DFT results

When Mn3Si (Pmmn) is calculated with DFT (r2SCAN) (remark: metallic, and in good metals electrons carry most of the heat), the Pugh's ductility index (B/G) is 1.51, the longitudinal acoustic velocity is 5.75 km s⁻¹, the shear wave velocity is 3.41 km s⁻¹, the Debye sound velocity v_D is 3.78 km s⁻¹, the θ_D is 485 K and the minimal lattice thermal conductivity (k_min) is 1.3 W m⁻¹ K⁻¹. When Ag2AlAuF6 (C2/m) is calculated with DFT (r2SCAN), the Pugh's ductility index (B/G) is 3.17, the longitudinal acoustic velocity is 3.52 km s⁻¹, the shear wave velocity is 1.66 km s⁻¹, the Debye sound velocity v_D is 1.87 km s⁻¹, the θ_D is 234 K and the minimal lattice thermal conductivity (k_min) is 0.67 W m⁻¹ K⁻¹.